Calculated properties

* B2 YZn in Pm-3m, -3% uniaxial strain along [001]: PBEsol (remark: without LO-TO splitting) highest zone-center phonon 151 cm-1
* gold tin antimonide AuSn2Sb2 in C222: r²SCAN volume 26.4 Å³/atom
* gamma-CuTi-type AgZr, external pressure of 12 GPa: LDA calculated band gap 0.00 eV
* lithium scandium sulfide LiScS2 in I41/amd: r²SCAN magnetic moment 0.00 μB/atom
* rubidium copper tantalum selenide RbCu2TaSe4 in Ama2: DD-r²SCANH with spin-orbit coupling calculated band gap 3.02 eV
* TlInSnS4 in Pmma: r²SCAN calculated band gap 1.49 eV [measured: TlInSnS4 (hexagonal): band gap 1.8 eV]
* BiO6RbSi2 in C2: r²SCAN calculated band gap 4.47 eV
* hafnium nickel silicide HfNiSi in F-43m: r²SCAN electron effective mass 0.67 m_e
* BaO (barium monoxide) in P63/mmc: PBEsol volume 24.1 Å³/atom
* LuTaO4 (lutetium tantalate) in P2/c: r²SCAN shear modulus 42 GPa, Young's modulus 116 GPa
* gadolinium aluminum antimonide Gd6AlSb2 in P-62m: PBE density 7.65 g/cm³, energy above competing phases -26 meV/atom, cohesive energy 4.13 eV/atom, states at Fermi level 1.10 per eV per atom
* C2N3Ti5 in C2/m, (100) face, 13.4 Å thick: PBEsol (remark: doubtful: the k-mesh, or the interpolation on it, may be too coarse) density of states within about 0.2 eV of the Fermi level 0.311 states/eV per atom